Calculated properties

Cu6TaNbS8 (space group P-4m2) was studied in DFT-r2SCAN (remark: signs depend on the cell's orientation), where its piezoelectric stress coefficient (e15) equals -0.10 C/m² and its piezoelectric stress coefficient (e31) equals -0.10 C/m².